Calculated properties

We ran mBJ on zinc indium tin oxide (ZnIn2SnO6) (R3) and found that its onset of the high-absorption region (α ≥ 10/μm) is 4.610 eV, its reflectance R at λ = 589 nm is 8.788 %, its index of refraction n for 589 nm light is 1.843, its k at 589 nm is 0.000, its index of refraction n for 193 nm light is 2.018 and its k at 193 nm is 0.405.
We ran GGA-PBEsol on cinnabar-type mercury(II) telluride and found that its onset of the high-absorption region (α ≥ 10/μm) is 1.428 eV, its reflectance R at λ = 589 nm is 55.80 %, its index of refraction n for 589 nm light is 4.349, its k at 589 nm is 3.278, its index of refraction n for 193 nm light is 1.181 and its k at 193 nm is 1.791. In the lab, HgTe (F-43m) shows a refractive index of 3.7.
We ran r²SCAN on strontium lead hafnium oxide (SrPbHf2O6) (Imm2) ((100) plane strained biaxially by -0.75%) and found that its onset of the high-absorption region (α ≥ 10/μm) is 4.422 eV, its reflectance R at λ = 589 nm is 15.20 %, its index of refraction n for 589 nm light is 2.278, its k at 589 nm is 0.000, its index of refraction n for 193 nm light is 2.619 and its k at 193 nm is 1.327.
When β-plumbous oxide (+1% strain applied along the [010] axis) is calculated with DD-RSH-CAM, the onset of the high-absorption region (α ≥ 10/μm) is 3.840 eV, the reflectance R at λ = 589 nm is 18.36 %, the index of refraction n for 589 nm light is 2.499, the k at 589 nm is 0.000, the index of refraction n for 193 nm light is 2.003 and the k at 193 nm is 1.702. Measurements on unstrained PbO (massicot, Pbcm) find a refractive index of 2.61 (at 589 nm).